Calculated properties

RhPtSi$_2$ (No. 11), (011) face, sites: 2 | RPA, on RPBE's structures | H adsorption energy (RPA) -0.68 eV | CO adsorption energy (RPA) -0.62 eV | adsorption energy difference (H minus CO) in the random phase approximation -0.06 eV